At the r²SCAN level, Sc2MgPd4In intermetallic in P4/mmm shows an E_hull of 4 meV atom⁻¹, an atomisation energy per atom of 4.42 eV/atom, a D(E_F) of 0.53 per eV per atom, a γ_band of 10.00 mJ/(mol K²) and a mass density of 7.93 g cm⁻³. According to r²SCAN, MoCoIr2 intermetallic in Cmcm has an E_hull of 33 meV atom⁻¹, an atomisation energy per atom of 6.39 eV/atom, a D(E_F) of 0.52 per eV per atom, a γ_band of 4.92 mJ/(mol K²), a mass density of 16.43 g cm⁻³ and an energy of formation including the spin-orbit interaction of -0.238 eV/atom. At the r²SCAN level, Sr11Mg2Si10 in C2/m shows an E_hull of 6 meV atom⁻¹, an atomisation energy per atom of 3.55 eV/atom, a D(E_F) of 0.14 per eV per atom, a γ_band of 7.8 mJ/(mol K²) and a mass density of 3.33 g cm⁻³. According to r²SCAN+rVV10, La6As5F in C2/m has an E_hull of 41 meV atom⁻¹, an atomisation energy per atom of 5.46 eV/atom, a D(E_F) of 0.32 per eV per atom, a γ_band of 9.0 mJ/(mol K²) and a mass density of 6.09 g cm⁻³. According to r²SCAN, La2ZnAs4 in I-4m2 has an E_hull of 66 meV atom⁻¹, an atomisation energy per atom of 4.05 eV/atom, a D(E_F) of 0.30 per eV per atom, a γ_band of 5.04 mJ/(mol K²) and a mass density of 6.38 g cm⁻³. At the r²SCAN level, NbWPt14 intermetallic in P4/mmm shows an E_hull of 41 meV atom⁻¹, an atomisation energy per atom of 6.17 eV/atom, a D(E_F) of 0.78 per eV per atom, a γ_band of 29.3 mJ/(mol K²), a mass density of 20.29 g cm⁻³ and an energy of formation including the spin-orbit interaction of -0.274 eV/atom. According to r²SCAN, Sr3Zn2Al7 intermetallic in R-3m has an E_hull of 35 meV atom⁻¹, an atomisation energy per atom of 3.07 eV/atom, a D(E_F) of 0.36 per eV per atom, a γ_band of 10.2 mJ/(mol K²) and a mass density of 3.76 g cm⁻³. According to r²SCAN, LaIrPt intermetallic in Imma has an E_hull of 17 meV atom⁻¹, an atomisation energy per atom of 6.54 eV/atom, a D(E_F) of 0.63 per eV per atom, a γ_band of 4.44 mJ/(mol K²), a mass density of 15.01 g cm⁻³ and an energy of formation including the spin-orbit interaction of -0.946 eV/atom. At the r²SCAN level, Y4Ir3Au intermetallic in P4/mmm shows an E_hull of 23 meV atom⁻¹, an atomisation energy per atom of 6.03 eV/atom, a D(E_F) of 0.50 per eV per atom, a γ_band of 9.36 mJ/(mol K²), a mass density of 11.34 g cm⁻³ and an energy of formation including the spin-orbit interaction of -0.855 eV/atom. At the r²SCAN level, Ti2S3 in C2/m shows an E_hull of 22 meV atom⁻¹, an atomisation energy per atom of 5.27 eV/atom, a D(E_F) of 0.51 per eV per atom, a γ_band of 6.00 mJ/(mol K²) and a mass density of 3.65 g cm⁻³. As measured, Ti2S3 (cubic, Fd-3m) has a density of 3.584 g/cm³. At the r²SCAN+rVV10 level, thallium chromium uranium sulfide (Tl3CrU2S6) in C2/m shows an E_hull of 72 meV atom⁻¹, an atomisation energy per atom of 4.58 eV/atom, a D(E_F) of 0.21 per eV per atom, a γ_band of 5.9 mJ/(mol K²), a mass density of 7.37 g cm⁻³ and an energy of formation including the spin-orbit interaction of -1.099 eV/atom. At the r²SCAN level, VNi2Ru intermetallic in I-4m2 shows an E_hull of 77 meV atom⁻¹, an atomisation energy per atom of 5.21 eV/atom, a D(E_F) of 0.99 per eV per atom, a γ_band of 9.36 mJ/(mol K²) and a mass density of 9.40 g cm⁻³.